When p-type carriers in HfLa2O5 [C2/c] is calculated with r2SCAN+SOC, the Seebeck coefficient at 900 K and a carrier concentration of 1e+18 cm⁻³ is 827 μV K⁻¹, the Seebeck coefficient at 900 K and a carrier concentration of 1e+19 cm⁻³ is 628 μV K⁻¹, the Seebeck coefficient at 900 K and a carrier concentration of 1e+20 cm⁻³ is 430 μV K⁻¹ and the Seebeck coefficient at 900 K and a carrier concentration of 1e+21 cm⁻³ is 233 μV K⁻¹.
We ran HSE06+SOC on holes in VO(AsO4) [Pnma] and found that its Seebeck coefficient at 900 K and a carrier concentration of 1e+18 cm⁻³ is 812 μV K⁻¹, its Seebeck coefficient at 900 K and a carrier concentration of 1e+19 cm⁻³ is 613 μV K⁻¹, its Seebeck coefficient at 900 K and a carrier concentration of 1e+20 cm⁻³ is 415 μV K⁻¹ and its Seebeck coefficient at 900 K and a carrier concentration of 1e+21 cm⁻³ is 216 μV K⁻¹.
When electrons in Ca3Te2Se [Immm] is calculated with HSE06+SOC, the Seebeck coefficient at 900 K and a carrier concentration of 1e+18 cm⁻³ is -624 μV K⁻¹, the Seebeck coefficient at 900 K and a carrier concentration of 1e+19 cm⁻³ is -426 μV K⁻¹, the Seebeck coefficient at 900 K and a carrier concentration of 1e+20 cm⁻³ is -233 μV K⁻¹ and the Seebeck coefficient at 900 K and a carrier concentration of 1e+21 cm⁻³ is -80 μV K⁻¹.
We ran HSE06+SOC on holes in Mg2TiO4 [P4122] and found that its Seebeck coefficient at 900 K and a carrier concentration of 1e+18 cm⁻³ is 868 μV K⁻¹, its Seebeck coefficient at 900 K and a carrier concentration of 1e+19 cm⁻³ is 670 μV K⁻¹, its Seebeck coefficient at 900 K and a carrier concentration of 1e+20 cm⁻³ is 472 μV K⁻¹ and its Seebeck coefficient at 900 K and a carrier concentration of 1e+21 cm⁻³ is 274 μV K⁻¹.
We ran HSE06+SOC on electrons in SrLa2HfO6 [R3] and found that its Seebeck coefficient at 900 K and a carrier concentration of 1e+18 cm⁻³ is -581 μV K⁻¹, its Seebeck coefficient at 900 K and a carrier concentration of 1e+19 cm⁻³ is -385 μV K⁻¹, its Seebeck coefficient at 900 K and a carrier concentration of 1e+20 cm⁻³ is -204 μV K⁻¹ and its Seebeck coefficient at 900 K and a carrier concentration of 1e+21 cm⁻³ is -108 μV K⁻¹.
When p-type carriers in TaTiScO6 [P4_2nm] is calculated with HSE06+SOC, the Seebeck coefficient at 900 K and a carrier concentration of 1e+18 cm⁻³ is 719 μV K⁻¹, the Seebeck coefficient at 900 K and a carrier concentration of 1e+19 cm⁻³ is 520 μV K⁻¹, the Seebeck coefficient at 900 K and a carrier concentration of 1e+20 cm⁻³ is 324 μV K⁻¹ and the Seebeck coefficient at 900 K and a carrier concentration of 1e+21 cm⁻³ is 143 μV K⁻¹.
When p-type carriers in BeZn3O4 [Pmn2_1] is calculated with HSE06+SOC, the Seebeck coefficient at 900 K and a carrier concentration of 1e+18 cm⁻³ is 797 μV K⁻¹, the Seebeck coefficient at 900 K and a carrier concentration of 1e+19 cm⁻³ is 598 μV K⁻¹, the Seebeck coefficient at 900 K and a carrier concentration of 1e+20 cm⁻³ is 402 μV K⁻¹ and the Seebeck coefficient at 900 K and a carrier concentration of 1e+21 cm⁻³ is 218 μV K⁻¹.
We ran r2SCAN+SOC on p-type carriers in TaAlMg2N4 [Pmn2_1] and found that its Seebeck coefficient at 900 K and a carrier concentration of 1e+18 cm⁻³ is 829 μV K⁻¹, its Seebeck coefficient at 900 K and a carrier concentration of 1e+19 cm⁻³ is 631 μV K⁻¹, its Seebeck coefficient at 900 K and a carrier concentration of 1e+20 cm⁻³ is 433 μV K⁻¹ and its Seebeck coefficient at 900 K and a carrier concentration of 1e+21 cm⁻³ is 240 μV K⁻¹.
When free carriers (electrons) in ordered Cd0.5Zn0.5Se [P3m1] is calculated with r2SCAN+SOC, the Seebeck coefficient at 900 K and a carrier concentration of 1e+18 cm⁻³ is -368 μV K⁻¹, the Seebeck coefficient at 900 K and a carrier concentration of 1e+19 cm⁻³ is -184 μV K⁻¹ and the Seebeck coefficient at 900 K and a carrier concentration of 1e+20 cm⁻³ is -63 μV K⁻¹.
When holes in AlAsO4 [P3121] is calculated with r2SCAN+SOC (remark: The holes are so heavy that they may hop rather than move in bands, which the calculation assumes), the Seebeck coefficient at 900 K and a carrier concentration of 1e+18 cm⁻³ is 897 μV K⁻¹, the Seebeck coefficient at 900 K and a carrier concentration of 1e+19 cm⁻³ is 699 μV K⁻¹, the Seebeck coefficient at 900 K and a carrier concentration of 1e+20 cm⁻³ is 500 μV K⁻¹ and the Seebeck coefficient at 900 K and a carrier concentration of 1e+21 cm⁻³ is 303 μV K⁻¹.
We ran HSE06+SOC on electrons in Li2BaMg(PO4)2 [P-3] and found that its Seebeck coefficient at 900 K and a carrier concentration of 1e+18 cm⁻³ is -631 μV K⁻¹, its Seebeck coefficient at 900 K and a carrier concentration of 1e+19 cm⁻³ is -436 μV K⁻¹, its Seebeck coefficient at 900 K and a carrier concentration of 1e+20 cm⁻³ is -262 μV K⁻¹ and its Seebeck coefficient at 900 K and a carrier concentration of 1e+21 cm⁻³ is -140 μV K⁻¹.
We ran r2SCAN+SOC on free carriers (electrons) in SnAu2Cs2S4 [Fddd] and found that its Seebeck coefficient at 900 K and a carrier concentration of 1e+18 cm⁻³ is -567 μV K⁻¹, its Seebeck coefficient at 900 K and a carrier concentration of 1e+19 cm⁻³ is -371 μV K⁻¹, its Seebeck coefficient at 900 K and a carrier concentration of 1e+20 cm⁻³ is -196 μV K⁻¹ and its Seebeck coefficient at 900 K and a carrier concentration of 1e+21 cm⁻³ is -73 μV K⁻¹.
We ran r2SCAN+SOC on p-type carriers in KHC3O2 [P2_1/c] (remark: The holes are so heavy that they may hop rather than move in bands, which the calculation assumes) and found that its Seebeck coefficient at 900 K and a carrier concentration of 1e+18 cm⁻³ is 819 μV K⁻¹, its Seebeck coefficient at 900 K and a carrier concentration of 1e+19 cm⁻³ is 621 μV K⁻¹, its Seebeck coefficient at 900 K and a carrier concentration of 1e+20 cm⁻³ is 422 μV K⁻¹ and its Seebeck coefficient at 900 K and a carrier concentration of 1e+21 cm⁻³ is 217 μV K⁻¹.
We ran HSE06+SOC on p-type carriers in Rb6OBr4 [R-3c] (remark: The holes are so heavy that they may hop rather than move in bands, which the calculation assumes) and found that its Seebeck coefficient at 900 K and a carrier concentration of 1e+18 cm⁻³ is 822 μV K⁻¹, its Seebeck coefficient at 900 K and a carrier concentration of 1e+19 cm⁻³ is 624 μV K⁻¹, its Seebeck coefficient at 900 K and a carrier concentration of 1e+20 cm⁻³ is 425 μV K⁻¹ and its Seebeck coefficient at 900 K and a carrier concentration of 1e+21 cm⁻³ is 222 μV K⁻¹.
We ran HSE06+SOC on electrons in Y3Cu3Sb4 [I-43d] and found that its Seebeck coefficient at 900 K and a carrier concentration of 1e+18 cm⁻³ is -166 μV K⁻¹, its Seebeck coefficient at 900 K and a carrier concentration of 1e+19 cm⁻³ is -280 μV K⁻¹, its Seebeck coefficient at 900 K and a carrier concentration of 1e+20 cm⁻³ is -163 μV K⁻¹ and its Seebeck coefficient at 900 K and a carrier concentration of 1e+21 cm⁻³ is -76 μV K⁻¹.
We ran HSE06+SOC on holes in LiMgAsO4 [Pnma] and found that its Seebeck coefficient at 900 K and a carrier concentration of 1e+18 cm⁻³ is 792 μV K⁻¹, its Seebeck coefficient at 900 K and a carrier concentration of 1e+19 cm⁻³ is 594 μV K⁻¹, its Seebeck coefficient at 900 K and a carrier concentration of 1e+20 cm⁻³ is 396 μV K⁻¹ and its Seebeck coefficient at 900 K and a carrier concentration of 1e+21 cm⁻³ is 204 μV K⁻¹.
When free carriers (electrons) in ordered Mg0.5Zn0.5Te [Pmn2_1] is calculated with r2SCAN+SOC, the Seebeck coefficient at 900 K and a carrier concentration of 1e+18 cm⁻³ is -455 μV K⁻¹, the Seebeck coefficient at 900 K and a carrier concentration of 1e+19 cm⁻³ is -272 μV K⁻¹ and the Seebeck coefficient at 900 K and a carrier concentration of 1e+20 cm⁻³ is -171 μV K⁻¹.
When free carriers (electrons) in Hf2Y2O5Se2 [I4/mmm] is calculated with r2SCAN+SOC, the Seebeck coefficient at 900 K and a carrier concentration of 1e+18 cm⁻³ is -680 μV K⁻¹, the Seebeck coefficient at 900 K and a carrier concentration of 1e+19 cm⁻³ is -481 μV K⁻¹, the Seebeck coefficient at 900 K and a carrier concentration of 1e+20 cm⁻³ is -284 μV K⁻¹ and the Seebeck coefficient at 900 K and a carrier concentration of 1e+21 cm⁻³ is -96 μV K⁻¹.
We ran HSE06+SOC on electrons in Ga2Te3 [Cc] and found that its Seebeck coefficient at 900 K and a carrier concentration of 1e+18 cm⁻³ is -656 μV K⁻¹, its Seebeck coefficient at 900 K and a carrier concentration of 1e+19 cm⁻³ is -462 μV K⁻¹, its Seebeck coefficient at 900 K and a carrier concentration of 1e+20 cm⁻³ is -274 μV K⁻¹ and its Seebeck coefficient at 900 K and a carrier concentration of 1e+21 cm⁻³ is -120 μV K⁻¹.
We ran HSE06+SOC on p-type carriers in In2O3 [Pnma] and found that its Seebeck coefficient at 900 K and a carrier concentration of 1e+18 cm⁻³ is 856 μV K⁻¹, its Seebeck coefficient at 900 K and a carrier concentration of 1e+19 cm⁻³ is 659 μV K⁻¹, its Seebeck coefficient at 900 K and a carrier concentration of 1e+20 cm⁻³ is 461 μV K⁻¹ and its Seebeck coefficient at 900 K and a carrier concentration of 1e+21 cm⁻³ is 268 μV K⁻¹.
We ran r2SCAN+SOC on free carriers (electrons) in CdAg2GeS4 [Pna2_1] and found that its Seebeck coefficient at 900 K and a carrier concentration of 1e+18 cm⁻³ is -420 μV K⁻¹, its Seebeck coefficient at 900 K and a carrier concentration of 1e+19 cm⁻³ is -230 μV K⁻¹ and its Seebeck coefficient at 900 K and a carrier concentration of 1e+20 cm⁻³ is -85 μV K⁻¹.
We ran HSE06+SOC on holes in Sr3Ga2N4 [Pnna] and found that its Seebeck coefficient at 900 K and a carrier concentration of 1e+18 cm⁻³ is 837 μV K⁻¹, its Seebeck coefficient at 900 K and a carrier concentration of 1e+19 cm⁻³ is 639 μV K⁻¹, its Seebeck coefficient at 900 K and a carrier concentration of 1e+20 cm⁻³ is 440 μV K⁻¹ and its Seebeck coefficient at 900 K and a carrier concentration of 1e+21 cm⁻³ is 242 μV K⁻¹.
We ran r2SCAN+SOC on free carriers (electrons) in Hf3Sr2O8 [C2/m] and found that its Seebeck coefficient at 900 K and a carrier concentration of 1e+18 cm⁻³ is -738 μV K⁻¹, its Seebeck coefficient at 900 K and a carrier concentration of 1e+19 cm⁻³ is -540 μV K⁻¹, its Seebeck coefficient at 900 K and a carrier concentration of 1e+20 cm⁻³ is -344 μV K⁻¹ and its Seebeck coefficient at 900 K and a carrier concentration of 1e+21 cm⁻³ is -162 μV K⁻¹.
When p-type carriers in TaScO4 [C2/c] is calculated with r2SCAN+SOC, the Seebeck coefficient at 900 K and a carrier concentration of 1e+18 cm⁻³ is 817 μV K⁻¹, the Seebeck coefficient at 900 K and a carrier concentration of 1e+19 cm⁻³ is 619 μV K⁻¹, the Seebeck coefficient at 900 K and a carrier concentration of 1e+20 cm⁻³ is 421 μV K⁻¹ and the Seebeck coefficient at 900 K and a carrier concentration of 1e+21 cm⁻³ is 227 μV K⁻¹.